orthorhombic PtCuAg2 [Pmm2] by r2SCAN meta-GGA -> average partial charge on platinum by Bader partitioning -0.47 e, average partial charge on copper by Bader partitioning 0.29 e, average partial charge on silver by Bader partitioning 0.09 e
tetragonal La3Rh7B2 [I4/mmm] by r2SCAN meta-GGA -> average partial charge on lanthanum by Bader partitioning 1.37 e, average partial charge on rhodium by Bader partitioning -0.58 e, average partial charge on boron by Bader partitioning -0.03 e
monoclinic AmZr2F12 [C2/m] by r2SCAN meta-GGA -> average partial charge on americium by Bader partitioning 2.82 e, average partial charge on zirconium by Bader partitioning 2.93 e, average partial charge on fluorine by Bader partitioning -0.72 e
CrMoO4 [I41md] by r2SCAN+U -> average partial charge on chromium by Bader partitioning 1.94 e, average partial charge on molybdenum by Bader partitioning 2.64 e, average partial charge on oxygen by Bader partitioning -1.15 e
monoclinic RbPaI6 [C2/m] by r2SCAN+rVV10 -> average partial charge on rubidium by Bader partitioning 0.87 e, average partial charge on protactinium by Bader partitioning 2.14 e, average partial charge on iodine by Bader partitioning -0.50 e
orthorhombic Y3Pt [Cmcm] by r2SCAN meta-GGA -> average partial charge on yttrium by Bader partitioning 0.98 e, average partial charge on platinum by Bader partitioning -2.93 e
Ti2V2C3 [C2/m] by r2SCAN meta-GGA -> average partial charge on titanium by Bader partitioning 1.62 e, average partial charge on vanadium by Bader partitioning 1.24 e, average partial charge on carbon by Bader partitioning -1.90 e
LaMg9Al3 [C2/m] by r2SCAN meta-GGA -> average partial charge on lanthanum by Bader partitioning 1.08 e, average partial charge on magnesium by Bader partitioning 1.08 e, average partial charge on aluminum by Bader partitioning -3.37 e